First-principles data

formula; symmetry; method; share of the lattice thermal conductivity that is tunnelling between modes in r2SCAN at 300 K [%]; ratio of the best direction's lattice thermal conductivity to the worst's at 300 K by the Boltzmann equation in r2SCAN; lattice thermal conductivity in its worst direction at 300 K by the Boltzmann equation in r2SCAN [W/(m K)]; mean width of the phonons, as a share of their frequency, in r2SCAN at 300 K [%]; lattice thermal conductivity in its best direction at 300 K by the Boltzmann equation in r2SCAN [W/(m K)]; free path beyond which half of the heat is carried at 300 K by the Boltzmann equation in r2SCAN [nm]
rhombohedral Sc6WO12; R-3; r²SCAN; 14; 1.31; 5.43; 2.6; 7.12; 54.3